Compound	Space group	Method	Highest zone-centre vibration of the computed cell [cm⁻¹]
In5GaAs2P2Sb2	C2	N12	314.1
Pb3SiCl2	C2/m	PET-MAD-S 1.6 (machine-learned potential)	305.9